{"compound": "Cu2HgSiSe4", "space_group": "Pmn21", "method": "DFT-r2SCAN", "unit-cell volume [Å³]": 360.5, "number of formula units Z": 2, "volume per atom [Å³]": 22.53}
{"compound": "LaLuO3", "space_group": "P3m1", "method": "MACE-MPA-0 (machine-learned potential)", "unit-cell volume [Å³]": 73.37, "number of formula units Z": 1}